Calculated properties

compound  space group  method  unit cell volume [Å³]  number of atoms in the cell
TiSnS4  P-6m2  r²SCAN+D3(BJ)  126.0  6